MnCoSi2 [P21], (201) surface
functional: DFT-r2SCAN
WF: 4.4 eV

Ca4MgNiSi2 (calcium magnesium nickel silicide) [I4/mcm, No. 140], (301) facet, non-spin-polarized
functional: DFT-r2SCAN
WF: 3.0 eV